Calculated properties

formula, symmetry, theory, remark, result
tetragonal Cu₂SiO₄, I-42m, SevenNet-l3i5 (machine-learned potential), not the ground state, unit-cell volume (Z = 2) 165.7 Å³
monoclinic Cd₂Pb₂S₃Te, Pm, DFT-LDA, -, cell volume V 225.1 Å³; number of formula units Z 1; volume per atom 28.14 Å³
trigonal TiSnSe₂Te₂, P3m1, rev-vdW-DF2, -, cell volume V 161.5 Å³; number of formula units Z 1; volume per atom 26.92 Å³
orthorhombic AuMnF₃, Pmma, r2SCAN+U, -, volume of the unit cell 164.0 Å³; number of atoms in the cell 10; volume per atom 16.40 Å³
monoclinic In₂Ba₄O₇, P2₁/c, DFT (r2SCAN), -, conventional cell volume 1422 Å³; number of formula units Z 6
monoclinic MoTi₂Te₆, C2/m, rVV10, -, cell volume V (Z = 2) 501.8 Å³
orthorhombic B₂AlAs₃, Imm2, DFT (PBEsol), -, conventional cell volume 196.9 Å³; number of atoms in the cell 12
Heusler GaFeCo₂, -, DFT (r2SCAN), -, conventional cell volume (Z = 4) 182.5 Å³
ScCuB, Cmcm, r2SCAN+D3(BJ)-ATM, -, unit-cell volume 148.2 Å³; number of atoms in the cell 12
tetragonal Pd₁₄CrMg, P4/mmm, DFT (r2SCAN), -, volume of the unit cell 238.6 Å³; number of formula units Z 1
EuGe39Se32S8, P1, DFT (r2SCAN), -, cell volume V 2009 Å³; number of atoms in the cell 80; volume per atom 25.11 Å³
trigonal Ga₂In₂SSe₃, P3m1, PET-OMat-S+D3(BJ) (machine-learned potential), -, unit-cell volume 208.9 Å³; number of formula units Z 1; volume per atom 26.11 Å³